| formula | space group | method | result |
|---|---|---|---|
| NaTl2In3I6 | C2/m | r2SCAN+rVV10 | atomic volume 38 Å3/atom |
| MgCd2ZnSe4 | P-42m | r²SCAN | atomic volume 26 Å3/atom |
| Ti2CdC | P63/mmc | r²SCAN | square root of the per-axis mean-square displacement (MSD) of Ti at 0 K 0.039 Å; square root of the per-axis mean-square displacement (MSD) of Cd at 0 K 0.041 Å; square root of the per-axis mean-square displacement (MSD) of C at 0 K 0.052 Å |
| Ba2SiO4 | Pnma | HSE | calculated smallest direct gap 4.55 eV; calculated Eg^SOC 4.55 eV |